DFT results

r²SCAN predicts that monoclinic BaV2O6 in C2/m, #12 has an electric field gradient Vzz at Ba of 5.11 ×10²¹ V/m², a ηQ(Ba) of 0.28, an absolute value of eQV_zz/h at the barium nucleus of 29.2 MHz, a highest-frequency Ba NQR line of 14.8 MHz, an electric field gradient Vzz at V of 5.33 ×10²¹ V/m² and a ηQ(V) of 0.24.
PBEsol+DMFT predicts that FeNiGe4 in Cmmm has a max. long-lived d moment (PM state) of 0.615 μB, a maximum equal-time d-shell moment of 1.726 μB and an effective mass enhancement of 1.826.
GGA-PBEsol predicts that cubic PtGaGe in F-43m, #216 (remark: doubtful) has a DOS near EF (about ±0.4 eV) of 0.353 states/eV per atom.
r²SCAN+U gives trigonal CsCaUCl6 in P-31c, #163 a separation of the two highest valence bands in the VBM spin channel of 0.00 eV.
r²SCAN+rVV10 predicts that trigonal Sr2Co3 in P-3m1, #164 has a mean Bader charge on cobalt atoms of -0.53 e.
r²SCAN+U gives monoclinic La2ZnMnO6 in C2/m, #12 a paramagnetic Curie temperature θp of -13 K.
r²SCAN gives tetragonal BeZnTe2 in P-4m2, #115 (-0.75% uniaxial strain along [001]) a mean ε_trans of 0.267 %.
r²SCAN predicts that MnPd7 in Fm-3m has a manganese phonon band centre of 162 cm-1 and a palladium phonon band centre of 143 cm-1.